HSE06 predicts that monoclinic Ag<sub>3</sub>F<sub>7</sub>Mn (Cm) has a calculated smallest valence-to-conduction band separation at the same k-point of 1.05 eV.